When ScTi2Zn6 intermetallic (space group P6/mmm, #191) is calculated with r²SCAN, the E_hull is 47 meV/atom, the cohesive energy of the solid is 2.75 eV per atom, the Fermi-level density of states is 0.53 per eV per atom, the bare electronic specific heat coefficient γ is 11.25 mJ/(mol K²) and the D_calc is 6.29 g/cm3. We ran r²SCAN+U on barium plutonium ruthenium oxide (Ba4PuRu3O12) (space group R-3m, #166) and found that its E_hull is 2 meV/atom, its Fermi-level density of states is 0.14 per eV per atom, its bare electronic specific heat coefficient γ is 6.4 mJ/(mol K²), its D_calc is 7.33 g/cm3 and its total DOS at the Fermi energy calculated with SOC is 0.16 per eV per atom. We ran r²SCAN on calcium gold silicide (Ca5AuSi2) (space group I4/mcm, #140) and found that its E_hull is 31 meV/atom, its cohesive energy of the solid is 3.49 eV per atom, its Fermi-level density of states is 0.50 per eV per atom, its bare electronic specific heat coefficient γ is 9.36 mJ/(mol K²), its D_calc is 3.45 g/cm3 and its formation energy with SOC is -0.595 eV per atom. We ran r²SCAN+rVV10 on SrLaRh intermetallic (space group R-3m, #166) and found that its E_hull is 127 meV/atom, its cohesive energy of the solid is 4.39 eV per atom, its Fermi-level density of states is 0.46 per eV per atom, its bare electronic specific heat coefficient γ is 3.27 mJ/(mol K²) and its D_calc is 5.28 g/cm3. We ran r²SCAN on Zr6ON5 (space group C2/m, #12) and found that its E_hull is 53 meV/atom, its cohesive energy of the solid is 7.14 eV per atom, its Fermi-level density of states is 0.37 per eV per atom, its bare electronic specific heat coefficient γ is 10.6 mJ/(mol K²) and its D_calc is 7.25 g/cm3. We ran r²SCAN on La5Ge2Si (space group I4/mcm, #140) and found that its E_hull is 43 meV/atom, its cohesive energy of the solid is 4.76 eV per atom, its Fermi-level density of states is 0.70 per eV per atom, its bare electronic specific heat coefficient γ is 13.28 mJ/(mol K²) and its D_calc is 6.26 g/cm3. When rubidium uranium neptunium nitride (Rb2UNpN4) (space group P2/m, #10) is calculated with r²SCAN, the E_hull is 0.0 meV/atom, the cohesive energy of the solid is 4.92 eV per atom, the Fermi-level density of states is 0.28 per eV per atom, the bare electronic specific heat coefficient γ is 5.20 mJ/(mol K²), the D_calc is 8.01 g/cm3 and the formation energy with SOC is -1.151 eV per atom. When indium protactinium sulfide (In2Pa2S5) (space group Cmce, #64) is calculated with r²SCAN+rVV10, the E_hull is 102 meV/atom, the cohesive energy of the solid is 5.17 eV per atom, the Fermi-level density of states is 0.20 per eV per atom, the bare electronic specific heat coefficient γ is 4.32 mJ/(mol K²), the D_calc is 6.43 g/cm3 and the formation energy with SOC is -1.347 eV per atom.